First-principles data

1. VRuB in P-62m: r2SCAN meta-GGA shear modulus 172 GPa, Young's modulus 433 GPa, Poisson ratio 0.26, density 8.39 g/cm³, hydrostatic bulk modulus 295 GPa, universal anisotropy index 0.07